Computed values

DFT (PBEsol) gives CuGeF6 [P-3] (remark: doubtful) a unit cell volume of 303.1 Å³ and a number of atoms in the cell of 24.